First-principles data

Q: What does HSE06 + spin-orbit coupling give for conduction electrons in barium oxide (BaO) [P63/mmc]?
A: The thermoelectric power at 300 K and a carrier density of 1e+18 cm⁻³ is -383 μV/K, the thermoelectric power at 300 K and a carrier density of 1e+19 cm⁻³ is -195 μV/K, the thermoelectric power at 300 K and a carrier density of 1e+20 cm⁻³ is -72 μV/K and the thermoelectric power at 300 K and a carrier density of 1e+21 cm⁻³ is -33 μV/K.

Task: estimate the rVV10 result for a 2D sheet of ZnPSeS2 [C2/m] (1L).
Answer: cleavage energy Ecl 0.3 J m⁻²

Task: estimate the r2SCAN meta-GGA result for Ir4Ru4Pr3CsSi8 [P4/mmm].
Answer: mean atomic volume 19 Å³ per atom

Task: estimate the DFT (PBEsol) result for Cl substituting for O in BeO [F-43m] (1 in 27) (remark: doubtful).
Answer: net spin magnetisation per cell 0.405 μ_B and max. atomic spin moment ms 0.005 μ_B

Task: estimate the TPSS result for AlCoFeTi [F-43m].
Answer: calculated bandgap 0.2 eV

Q: What does r2SCAN meta-GGA give for the (110) Ni2La3B2N3 surface [I4/mmm] (top layer 2 Ni, then La3B2N3)?
A: The work function is 3.2 eV.

Task: estimate the r²SCAN+rVV10 result for C7H6ClNO3S [P21/c].
Answer: electric field gradient Vzz at N -2.39 ×10²¹ V/m², asymmetry parameter η of the N EFG tensor 0.19, magnitude of the N quadrupole coupling constant 1.18 MHz, highest ν_NQR(N) 0.940 MHz, electric field gradient Vzz at S -18.1 ×10²¹ V/m² and asymmetry parameter η of the S EFG tensor 0.21

Q: What does r2SCAN meta-GGA give for Zn4Li7NaSe4S4 [P3m1]?
A: The mean atomic volume is 18 Å³ per atom.

Task: estimate the HSE06 hybrid DFT result for the vacancy-hydrogen pair (V_Ge–H_i) in hexagonal germanium dioxide (remark: v_Ge–H_i(-3) may not be converged; v_Ge–H_i can rearrange into a lower defect; shallow levels aren't counted).
Answer: q_min (most negative stable charge) -3 e

Q: What does HISS give for InNiRhSc [F-43m]?
A: The calculated bandgap is 0.0 eV.

Q: What does r2SCAN meta-GGA give for GaCo5S8 [F-43m]?
A: The calculated density is 4.77 g/cm^3.

Task: estimate the r2SCAN meta-GGA result for Ti5TaIn2 [I4/mmm] (remark: metallic, and in good metals electrons carry most of the heat).
Answer: K/G 2.13, longitudinal sound velocity vL 4.98 km/s, speed of sound (transverse waves) 2.68 km/s, mean sound velocity vm 2.99 km/s, Debye temperature θD 338 K and minimal lattice thermal conductivity (k_min) 0.83 W/(m·K)